Simulation summary

MoSi2-type Ti<sub>2</sub>Pd by r2SCAN => average linear CTE at 100 K 6.7 10⁻⁶/K, average linear CTE at 200 K 9.5 10⁻⁶/K, average linear CTE at 300 K 10.3 10⁻⁶/K, average linear CTE at 400 K 10.7 10⁻⁶/K, average linear CTE at 500 K 10.9 10⁻⁶/K, average linear CTE at 700 K 11.1 10⁻⁶/K
Lu<sub>2</sub>Ru<sub>2</sub>O<sub>7</sub> in Fd-3m by r2SCAN => average linear CTE at 100 K 4.2 10⁻⁶/K, average linear CTE at 200 K 6.7 10⁻⁶/K, average linear CTE at 300 K 8.0 10⁻⁶/K, average linear CTE at 400 K 8.7 10⁻⁶/K, average linear CTE at 500 K 9.1 10⁻⁶/K, average linear CTE at 700 K 9.4 10⁻⁶/K